First-principles data

Formula, Symmetry, Case, Functional, Remark, Electron band mass [m_0], observed
Cr2S2IBr, Pmm2, -, r2SCAN+rVV10, -, 0.72, -
Al2InSb3, I-4m2, -, r2SCAN+D3(BJ), doubtful, 0.09, -
PdK2C2, P-3m1, +1.5% uniaxial deformation along [0001], GGA-PBE, -, 0.39, -
cubic CdS, F-43m, biaxially strained by -1.2% in the (001) plane, GGA-PBE, -, 0.12, unstrained CdS (phase not stated): electron mass 0.21 m_e (weighted average over directions)
antifluorite K2Te, -, -, SCAN, -, 0.31, -
SMoO6, P4212, -, GGA-PBEsol, doubtful: the gap is so narrow that the bands may be inverted, 0.62, -
Bi2Ag3K3, R-3m, -, r2SCAN+rVV10, -, 0.26, -
WMoO4, Cm, "sheet, 2 layers", GGA-PBE, -, 0.42, -
CdMg2As2, P-3m1, -, r2SCAN+rVV10, -, 0.21, -
BiBO3, R-3c, -, r²SCAN, -, 0.89, -
Cd2MgSe3, P3m1, +3% uniaxial strain along [1-100], GGA-PBE, -, 0.10, -
ceria (CeO2), -, "(001)-plane biaxial strain: +2.25%, cell clamped out of plane", GGA-PBEsol, doubtful, 3.43, -
c-BN, -, at 4 GPa, r²SCAN, -, 0.37, -
AgCs2SbCl6 double perovskite, Fm-3m, at 2 GPa, PW91, -, 0.35, -
rock-salt SrS, -, "+2.4% [111] uniaxial strain, lateral dimensions fixed", r²SCAN, doubtful: the differences between the cells may be largely numerical noise or rounding, 0.41, -
c-BAs, -, biaxially strained by -1.5% in the (001) plane, revPBE, -, 0.29, -
Ga3BP4, P-43m, -, GGA-PBEsol, -, 0.28, -
zinc-blende BP, -, biaxially strained by -3% in the (111) plane, r²SCAN, -, 0.34, "unstrained BP (zincblende, F-43m): electron mass 0.67 m_e (300 K)"
ZnSiN2, R3m, biaxially strained by +1.5% in the (0001) plane, PBE+D3(BJ), -, 0.21, -
NbFeBa2O6, P4/mmm, -, r²SCAN, -, 2.54, -
half-Heusler CoTiSb, F-43m, -, LDA, -, 2.02, -
BaAu2GeS4, I222, -, r2SCAN+rVV10, -, 0.33, -
AlGa2SbAs2, I-4m2, -, GGA-PBEsol, doubtful: the gap is so narrow that the bands may be inverted, 0.03, -
B1 LiCl, -, -, r²SCAN, -, 0.48, -